tetragonal La2BC2 (I4/mmm) by r2SCAN → average interband contribution to Im(ε) in the 800–2500 nm range 7.9
Cs2PaOCl5 (I4mm) by r2SCAN+rVV10 → E_f -2.56 eV atom⁻¹
hexagonal W3Se4S2 (P-6m2) by HSE06 → calculated Eg (direct) 1.14 eV, calculated fundamental gap including spin–orbit effects 0.82 eV, calculated direct band gap with SOC 0.82 eV
rhombohedral Co3Ge2S2 (R-3m), +4.5% shear, axes [0001] and [1-100] by MACE-MPA-0 (machine-learned potential) → strain energy per atom 6.288 meV/atom, tangential stress 3.114 GPa
triclinic Mn5NbP6O24 (P1) by r2SCAN+U → depth of the other spin channel's band edge below the valence band maximum 0.12 eV, opposite-spin CBM relative to the overall CBM 0.06 eV
cubic CsVCl6 (cesium vanadium chloride) (F-43m) by HISS → effective mass of electrons 3.18 m₀
tetragonal Ni2Y2LaB2N3 (I4/mmm) by r2SCAN → shear modulus 93.3 GPa, modulus of elasticity in tension 237 GPa, Poisson ratio 0.27, ρ 6.43 g/cc, bulk modulus (K) 169 GPa, universal anisotropy index A^U 0.24
cubic NbNiCo4 intermetallic (F-43m) by LDA (VWN) → average DOS within approximately ±0.2 eV of the Fermi level 1.830 states/eV per atom, spin polarization P close to the Fermi level -66.23 %, largest local magnetic moment (spin contribution) 1.000 Bohr magnetons
MgPd2Zn (P4/mmm) by r2SCAN → lattice parameter along the a axis 2.967 Å, unit-cell edge length c 6.728 Å, ρ 8.480 g/cc, mean nearest-neighbor separation 2.662 Å, shortest interatomic distance d_min 2.634 Å
triclinic C12H22N4 (P-1) by r2SCAN+rVV10 → electron density-of-states effective mass 4.2 m₀, electron effective density of states (Nc) at 300 K 2.1e+20 per cm³, ΔE to next CB 0.80 eV, hole eff. mass 3.4 m₀, valence band DOS mass 5.6 m₀, effective density of states for holes at T = 300 K 3.3e+20 per cm³
FeAl2B2 (P4/mbm) by r2SCAN → principal component of the electric field gradient at the boron site 1.13 ×10²¹ V/m², asymmetry parameter η of the B EFG tensor 0.73, B quadrupolar coupling magnitude 1.11 MHz, highest nuclear quadrupole resonance frequency of boron 0.601 MHz
orthorhombic Ga2AlNAs2 (Imm2), +2.25% [100] uniaxial strain by r2SCAN → frequency of the lowest Γ-point optical mode (negative values denote imaginary frequencies) 75.00 cm^-1
chalcopyrite CdSiAs2 by r2SCAN → V/N 24.0 Å^3/atom
triclinic C20H16 (P-1), at 4.5 GPa by LDA (remark: doubtful) → orientationally averaged effective hole mass (harmonic average) 2.166 m₀
rhombohedral Rb2K2HgSb2 (rubidium potassium mercury antimonide) (R-3m) by r2SCAN+rVV10 → V/N 45.4 Å^3/atom
hexagonal KGeAs (P63mc) by r2SCAN+rVV10 → effective mass of holes in the a–b plane 1.5 m₀, hole mass parallel to the c-axis 0.15 m₀
tetragonal CdIn2SnAs4 (cadmium indium tin arsenide) (I-42m) by vdW-DF3-opt2 → V/N 28.5 Å^3/atom
KNd(SO4)2 (P-1) by r2SCAN → one-dimensional r.m.s. amplitude of vibration of potassium atoms at 0 K 0.061 Å, one-dimensional r.m.s. amplitude of vibration of neodymium atoms at 0 K 0.037 Å, one-dimensional r.m.s. amplitude of vibration of sulfur atoms at 0 K 0.042 Å, one-dimensional r.m.s. amplitude of vibration of oxygen atoms at 0 K 0.063 Å
orthorhombic YSc3Pd2 intermetallic (Pmc21) by r2SCAN → ε2 at 0.5 eV excluding the intraband (Drude) term 65, ε2 at 0.75 eV excluding the intraband (Drude) term 33, ε2 at 1 eV excluding the intraband (Drude) term 23, ε2 at 1.25 eV excluding the intraband (Drude) term 22, ε2 at 1.5 eV excluding the intraband (Drude) term 23, ε2 at 2 eV excluding the intraband (Drude) term 14
Y5Sn2Se5 (I4/mmm) by r2SCAN → net magnetic moment μ 0.00 Bohr magnetons per atom
amorphous Lu0.9Al0.1O1.5 on monolayer MoS2 by r2SCAN (remark: a learned potential made the glass; this method failed its lab check) → insulator mass density ρ 8.917 g/cc, ε∞ of the gate dielectric 3.624
P63/mmc Hf(0001) on Fm-3m Ag(111) by r2SCAN+rVV10 → work per unit area to separate the interface into two free surfaces 2.99 J/m2, d_min (film–substrate) 2.71 Å, work function difference (film minus the substrate) 0.0341 eV
trigonal Cu2ZrP2 (copper zirconium phosphide) (P-3m1) by LDA → V/N 14.7 Å^3/atom
monoclinic Mn3Pd2Au6 intermetallic (C2/m) by r2SCAN → V/N 17.2 Å^3/atom
tetragonal CuNaFrPo2 (I-4m2) by HSE06 (remark: without LO-TO splitting) → top zone-centre optical mode 206 cm^-1
monoclinic C8H40N4O16P4 (P21/c), (011) face, terminated by H (out of 4 H), with CH2 (out of CH3O2), H (out of HN), a half-occupied layer of H, H, C, N (out of HN), HO2 (out of CH3O2), 2 H, H, 3 H (out of 4 H) and CO beneath, from the bulk band edges by HSE06 → surface IP 6.95 eV
Ac2MgMoO6 (P-1) by r2SCAN+U → minimum Mo–O interatomic distance 2.01 Å, minimum Mg–O interatomic distance 2.06 Å, minimum Ac–O interatomic distance 2.53 Å
tetragonal SnO2(110) covered by tetragonal Ba4As2O(110) by r2SCAN+rVV10 with HSE06 band edges → valence-band offset (film minus the substrate) 3.42 eV, conduction-band offset (film minus the substrate) 1.70 eV
monoclinic NaTl3U2S6 (sodium thallium uranium sulfide) (C2/m) by r2SCAN+rVV10 → resistivity × MFP, worst axis 652 ×10⁻¹⁶ Ω m², transport spin polarization Pt 100 %
amorphous Ta60Nb33Zr7 oxide by r2SCAN+rVV10 (remark: a learned potential made the glass; this method failed its lab check; its conductivities tend to be low) → thermal conductivity at 300 K from Allen-Feldman theory 0.678 W/(m K), α(300 K) 0.318 mm²/s
SnHf2N MAX phase by PBEsol → c33 271.1 GPa, c44 98.13 GPa, Hill-averaged Poisson ratio 0.281, longitudinal sound velocity vl (polycrystalline) 4.675 km/s, polycrystalline shear wave velocity 2.579 km/s, Debye temperature derived from elastic moduli 337.4 K
amorphous aluminum yttrium silicon oxide (Y/(Al+Y+Si) = 0.37, Si/(Al+Y+Si) = 0.23) by a learned potential → mass density 3.732 g/cc, atomic number density 77.347 atoms/nm³, cation coordination number (average) 5.120